According to r2SCAN with spin–orbit coupling, Rb₃CeY₃Se₈ [R3̄m] has a r2SCAN+SOC band gap of 0.94 eV.